compound & space group & case & functional & remark & result \\
\hline
AgInSn2 & P4/mmm & - & PBEsol & - & lowest optical phonon at the zone centre (negative if imaginary) 39.97 cm⁻¹ \\
La3As2S & P-3m1 & (10-10) surface, 11.1 Å film & r2SCAN & - & density of states within about 0.2 eV of the Fermi level 0.612 states/eV per atom \\
P$_2$S$_7$ & No. 14 & 300 K & r²SCAN+rVV10 & - & median free path (heat carriers) 6.5 nm; median speed (heat carriers) 1.6 km/s; median lifetime (heat carriers) 3.8 ps \\
LaMg10Zn2 & Fmmm & - & r2SCAN & - & states at the Fermi level 0.34 per eV per atom \\
FrCs4HBr4 & I4/m & +1.5% uniaxial strain along [100] & r2SCAN & - & lowest optical phonon at the zone centre (negative if imaginary) 12.03 cm⁻¹ \\
RhMo$_2$V$_3$ & No. 123 & - & r2SCAN & - & colour CIELAB (L*) 83; colour CIELAB (a*) 2; colour CIELAB (b*) 5; colour CIELAB (C*) 6 \\
Ni$_3$Sc$_2$Si & No. 194 & - & PBEsol & - & density of states within about 0.4 eV of the Fermi level 0.609 states/eV per atom; shear modulus (Hill average) 83.85 GPa; Young's modulus (Hill average) 213.7 GPa; elastic constant C11 293.6 GPa; elastic constant C12 81.15 GPa; elastic constant C13 91.21 GPa \\
OsMnBaO$_6$ & No. 149 & parallel magnetic moments & r2SCAN & - & largest spin moment on one atom 2.587 μB \\
Cu$_2$BeI$_4$ & No. 121 & - & GFN1-xTB (tight binding) & - & electron effective mass 0.17 electron masses \\
BaCuSi2P3 & P21/m & S on P's site, site 4f at 0.38 0.55 0.25 & r²SCAN with HSE06 band edges & further charges may be stable & transition level above valence band (+1/-1) 0.98 eV; transition level below conduction band (+1/-1) 0.15 eV \\
MgCaBa & No. 107 & - & LDA & - & volume 37.5 Å³ per atom \\
Cu$_3$AsS$_4$(0 1 0) & No. 31 & - & r2SCAN & - & surface energy 0.29 J/m² \\